| compound | symmetry | functional | result |
|---|---|---|---|
| tetragonal La5Sc4Au4 | I4/m | r2SCAN meta-GGA | second-order elastic constant C16 0.5 GPa |
| Tl2Cu(SeO4)2·6H2O Tutton's salt | - | r2SCAN meta-GGA | second-order elastic constant C46 0.5 GPa |
| orthorhombic Mg2Rh2In | Immm | r2SCAN meta-GGA | second-order elastic constant C44 12.4 GPa; second-order elastic constant C55 45.5 GPa; second-order elastic constant C66 50.2 GPa |
| tetragonal MnCoZn2 | I4/mmm | r2SCAN meta-GGA | second-order elastic constant C11 248 GPa; second-order elastic constant C12 13.0 GPa; second-order elastic constant C13 97.6 GPa; second-order elastic constant C33 156 GPa; second-order elastic constant C44 110 GPa; second-order elastic constant C66 24.9 GPa |
| tetragonal BaMg4In8 | I4/mmm | r2SCAN meta-GGA | second-order elastic constant C11 65.1 GPa; second-order elastic constant C12 33.0 GPa; second-order elastic constant C13 29.3 GPa; second-order elastic constant C33 57.9 GPa; second-order elastic constant C44 16.2 GPa; second-order elastic constant C66 16.7 GPa |
| tetragonal Sc5Mg2RhPt2 | P4/mbm | r2SCAN meta-GGA | second-order elastic constant C11 110 GPa; second-order elastic constant C12 80.8 GPa; second-order elastic constant C13 80.4 GPa; second-order elastic constant C33 135 GPa; second-order elastic constant C44 37.1 GPa; second-order elastic constant C66 29.9 GPa |
| PbBiO(PO4) | P-1 | r2SCAN meta-GGA | second-order elastic constant C44 28.3 GPa; second-order elastic constant C55 37.2 GPa; second-order elastic constant C66 23.5 GPa; second-order elastic constant C14 -4.1 GPa; second-order elastic constant C15 -1.2 GPa; second-order elastic constant C16 9.0 GPa |
| rhombohedral Ca2LaTaO6 | R-3 | r2SCAN meta-GGA | second-order elastic constant C11 250 GPa; second-order elastic constant C12 115 GPa; second-order elastic constant C13 74.5 GPa; second-order elastic constant C33 199 GPa; second-order elastic constant C44 59.3 GPa; second-order elastic constant C14 -7.5 GPa |
| Ba5Mg4Ga | P4/mmm | r2SCAN meta-GGA | second-order elastic constant C11 27.8 GPa; second-order elastic constant C12 12.8 GPa; second-order elastic constant C13 14.2 GPa; second-order elastic constant C33 26.2 GPa; second-order elastic constant C44 19.0 GPa; second-order elastic constant C66 17.8 GPa |
| monoclinic RbCr5S8 | C2/m | r2SCAN meta-GGA | second-order elastic constant C46 9.5 GPa |
| monoclinic Mo2Rh2Pt5 | C2/m | r2SCAN meta-GGA | second-order elastic constant C46 7.9 GPa |
| Rb3Bi5Cu2S10 | Pnnm | r2SCAN+rVV10 | second-order elastic constant C11 61.4 GPa; second-order elastic constant C12 20.9 GPa; second-order elastic constant C13 30.5 GPa; second-order elastic constant C22 60.4 GPa; second-order elastic constant C23 18.6 GPa; second-order elastic constant C33 88.6 GPa |
| tetragonal Ti6RhCu | I4/mmm | r2SCAN meta-GGA | second-order elastic constant C11 210 GPa; second-order elastic constant C12 99.4 GPa; second-order elastic constant C13 118 GPa; second-order elastic constant C33 160 GPa; second-order elastic constant C44 88.2 GPa; second-order elastic constant C66 68.9 GPa |
| monoclinic SrCa3Cu | P21/m | r2SCAN meta-GGA | second-order elastic constant C11 23.9 GPa; second-order elastic constant C12 11.9 GPa; second-order elastic constant C13 15.3 GPa; second-order elastic constant C22 27.2 GPa; second-order elastic constant C23 11.7 GPa; second-order elastic constant C33 18.7 GPa |
| Sr2Zn2O2TeSe | P3m1 | r2SCAN meta-GGA | second-order elastic constant C11 107 GPa; second-order elastic constant C12 47.3 GPa; second-order elastic constant C13 32.1 GPa; second-order elastic constant C33 80.6 GPa; second-order elastic constant C44 27.2 GPa; second-order elastic constant C14 1.5 GPa |
| triclinic CdBiSb | P1 | r2SCAN+rVV10 | second-order elastic constant C26 0.1 GPa; second-order elastic constant C34 1.5 GPa; second-order elastic constant C35 3.6 GPa; second-order elastic constant C36 0.1 GPa; second-order elastic constant C45 0.3 GPa |
| orthorhombic Ba2GaSi | Amm2 | r2SCAN meta-GGA | second-order elastic constant C11 66.6 GPa; second-order elastic constant C12 14.0 GPa; second-order elastic constant C13 14.1 GPa; second-order elastic constant C22 62.2 GPa; second-order elastic constant C23 21.6 GPa; second-order elastic constant C33 36.1 GPa |
| monoclinic Hf3Zr2Co2 | C2/m | r2SCAN meta-GGA | second-order elastic constant C11 184 GPa; second-order elastic constant C12 78.1 GPa; second-order elastic constant C13 85.8 GPa; second-order elastic constant C22 189 GPa; second-order elastic constant C23 80.1 GPa; second-order elastic constant C33 185 GPa |
| MgPdPtCu | Pmmm | r2SCAN meta-GGA | second-order elastic constant C44 76.5 GPa; second-order elastic constant C55 89.4 GPa; second-order elastic constant C66 87.8 GPa |
| orthorhombic Pt5Ga3 | Cmmm | r2SCAN meta-GGA | second-order elastic constant C11 269 GPa; second-order elastic constant C12 185 GPa; second-order elastic constant C13 169 GPa; second-order elastic constant C22 267 GPa; second-order elastic constant C23 188 GPa; second-order elastic constant C33 288 GPa |
| tetragonal Mg5Ga4Sn | P4/mmm | r2SCAN meta-GGA | second-order elastic constant C11 77.3 GPa; second-order elastic constant C12 34.0 GPa; second-order elastic constant C13 43.3 GPa; second-order elastic constant C33 82.1 GPa; second-order elastic constant C44 15.5 GPa; second-order elastic constant C66 24.0 GPa |
| tetragonal NaZnAs | P4/nmm | r2SCAN meta-GGA | second-order elastic constant C11 104 GPa; second-order elastic constant C12 15.5 GPa; second-order elastic constant C13 21.5 GPa; second-order elastic constant C33 71.7 GPa; second-order elastic constant C44 23.7 GPa; second-order elastic constant C66 14.6 GPa |
| monoclinic C17H13CuN3O6 | C2 | r2SCAN+rVV10 | second-order elastic constant C44 7.5 GPa; second-order elastic constant C55 7.8 GPa; second-order elastic constant C66 8.6 GPa; second-order elastic constant C15 6.0 GPa; second-order elastic constant C25 2.2 GPa; second-order elastic constant C35 2.1 GPa |
| tetragonal Ca2NiIr3Ge4 | P-4m2 | r2SCAN meta-GGA | second-order elastic constant C11 158 GPa; second-order elastic constant C12 106 GPa; second-order elastic constant C13 127 GPa; second-order elastic constant C33 181 GPa; second-order elastic constant C44 45.1 GPa; second-order elastic constant C66 25.7 GPa |